Computed values

Compound, Space group, Case, Method, Remark, Lowest plasmon resonance energy (max-conductivity or avg. polarization) [eV]
NaCaCu2Sb4, P4mm, "wavelength: 633, thickness: 10", "PBEsol, for the best-conducting or the mean polarisation", -, 2.65
MgPdSn, "P-62m, hexagonal", -, "r2SCAN, for the best-conducting or the mean polarisation", above a zero of ε1 at 1.26 eV that is too damped to count, 13.72
CaNi2As2, I4/mmm, "wavelength: 520, thickness: 10", "r2SCAN, for the best-conducting or the mean polarisation", -, 2.81
ZnAl3, "Pm-3m, cubic", "wavelength: 200, thickness: 10", "r2SCAN, for the best-conducting or the mean polarisation", -, 15.84
TlTaS2, "P6_3/mmc, hexagonal", -, "r2SCAN, for the best-conducting or the mean polarisation", -, 1.58
Sr3Hg2, "P4/mbm, tetragonal", -, "r2SCAN, for the best-conducting or the mean polarisation", -, 4.00
Mg2Hg, "P4/nmm, tetragonal", -, "r2SCAN, for the best-conducting or the mean polarisation", -, 10.46
ThMg3C, "Cmcm, orthorhombic", "wavelength: 532, thickness: 10", "PBEsol, for the best-conducting or the mean polarisation", -, 13.51
AuGa8, "I4/mmm, tetragonal", "wavelength: 633, thickness: 10", "PBEsol, for the best-conducting or the mean polarisation", -, 13.52
SrCu2GeSb, "P4/nmm, tetragonal", "wavelength: 532, thickness: 10", "PBEsol, for the best-conducting or the mean polarisation", above a zero of ε1 at 2.04 eV that is too damped to count, 13.75
CaNiOsSi2, "I-4m2, tetragonal", -, "r2SCAN+rVV10, for the best-conducting or the mean polarisation", -, 18.00
CaZn2, Imma, -, "r2SCAN, for the best-conducting or the mean polarisation", -, 11.88